Simulation summary

1. CsFeCl$_{3}$·2H$_{2}$O (space group Pcca): r2SCAN+U formation energy -1.38 eV per atom